Computed values

At the r2SCAN+SOC level, Sn3Cu2Sc (space group P6/mmm, No. 191) shows a cell volume V (6 atoms) of 129.6 Å³.
According to PBEsol, NbRu2RhAl2 (space group P4mm) has a unit-cell volume (Z = 1) of 84.10 Å³.
According to r²SCAN, In3S (space group R-3m, No. 166) has a volume of the conventional unit cell (hexagonal axes) of 303.7 Å³, a number of atoms in the cell of 12 and a volume per atom of 25.31 Å³.
At the PBE level, HfV (space group Pm-3m, No. 221) (remark: not the ground state) shows a volume of the unit cell (Z = 1) of 36.86 Å³.
At the MACE-MPA-0 (machine-learned potential) level, AlGaO3 (space group R-3c, No. 167) shows a unit-cell volume (hexagonal axes, 30 atoms) of 284.4 Å³.
According to PET-OMat-S (machine-learned potential), PtFeCo5Ni (space group Immm) has a cell volume V (16 atoms) of 187.0 Å³ and a volume per atom of 11.68 Å³.
According to r²SCAN, Ba2AuN (space group Cmcm) has a unit cell volume (Z = 4) of 438.4 Å³.
At the PET-OMAD-S (machine-learned potential) level, AgCuSn (space group I4mm) shows a volume of the conventional unit cell (Z = 2) of 103.9 Å³ and a volume per atom of 17.31 Å³.